Simulation summary

Task: estimate the r2SCAN meta-GGA result for rhombohedral Zn5La2Ca3Se4 (space group R-3m).
Answer: current spin polarization P (majority minus minority) 0.0 %, smallest principal plasma frequency 0.34 eV, maximum plasma frequency over all directions 2.29 eV, ρλ 43.8 10⁻¹⁶ Ω m², best-axis ρλ product 29.8 10⁻¹⁶ Ω m² and product of bulk resistivity and mean free path along the least favourable axis 796.7 10⁻¹⁶ Ω m²

Q: What does r2SCAN meta-GGA give for tetragonal YSi3 (space group I4/mmm)?
A: The current spin polarization P (majority minus minority) is 0.0 %, the smallest principal plasma frequency is 3.63 eV, the maximum plasma frequency over all directions is 4.37 eV, the ρλ is 18.0 10⁻¹⁶ Ω m², the best-axis ρλ product is 16.4 10⁻¹⁶ Ω m² and the product of bulk resistivity and mean free path along the least favourable axis is 22.5 10⁻¹⁶ Ω m².

Task: estimate the r2SCAN meta-GGA result for tetragonal TiZr2Sb (space group I-4).
Answer: current spin polarization P (majority minus minority) 0.0 %, smallest principal plasma frequency 1.21 eV, maximum plasma frequency over all directions 1.33 eV, ρλ 49.2 10⁻¹⁶ Ω m², best-axis ρλ product 44.5 10⁻¹⁶ Ω m² and product of bulk resistivity and mean free path along the least favourable axis 52.0 10⁻¹⁶ Ω m²

Task: estimate the r2SCAN+rVV10 result for monoclinic Bi6NiBr (space group Cm).
Answer: current spin polarization P (majority minus minority) 0.0 %, vF (rms) 4.49 10⁵ m/s, smallest principal plasma frequency 0.84 eV, ρλ 49.6 10⁻¹⁶ Ω m², best-axis ρλ product 19.2 10⁻¹⁶ Ω m² and product of bulk resistivity and mean free path along the least favourable axis 258.6 10⁻¹⁶ Ω m²

Q: What does r2SCAN+rVV10 give for orthorhombic Ag2Sr (space group Imma)?
A: The current spin polarization P (majority minus minority) is 0.0 %, the vF (rms) is 7.64 10⁵ m/s, the smallest principal plasma frequency is 4.11 eV, the ρλ is 18.9 10⁻¹⁶ Ω m², the best-axis ρλ product is 15.9 10⁻¹⁶ Ω m² and the product of bulk resistivity and mean free path along the least favourable axis is 22.8 10⁻¹⁶ Ω m².

Q: What does r2SCAN meta-GGA give for orthorhombic PdTaSi (space group Pnma)?
A: The current spin polarization P (majority minus minority) is 0.0 %, the smallest principal plasma frequency is 2.53 eV, the maximum plasma frequency over all directions is 2.98 eV, the ρλ is 19.2 10⁻¹⁶ Ω m², the best-axis ρλ product is 16.9 10⁻¹⁶ Ω m² and the product of bulk resistivity and mean free path along the least favourable axis is 23.3 10⁻¹⁶ Ω m².

Task: estimate the r2SCAN+rVV10 result for Ba3CN3 (space group P63/m).
Answer: current spin polarization P (majority minus minority) 0.0 %, vF (rms) 2.93 10⁵ m/s, smallest principal plasma frequency 0.37 eV, ρλ 110.1 10⁻¹⁶ Ω m², best-axis ρλ product 40.7 10⁻¹⁶ Ω m² and product of bulk resistivity and mean free path along the least favourable axis 742.9 10⁻¹⁶ Ω m²

Q: What does r2SCAN meta-GGA give for tetragonal Sn3Ca5 (space group I4/mcm)?
A: The current spin polarization P (majority minus minority) is 0.0 %, the smallest principal plasma frequency is 0.92 eV, the maximum plasma frequency over all directions is 0.95 eV, the ρλ is 144.8 10⁻¹⁶ Ω m², the best-axis ρλ product is 120.7 10⁻¹⁶ Ω m² and the product of bulk resistivity and mean free path along the least favourable axis is 160.9 10⁻¹⁶ Ω m².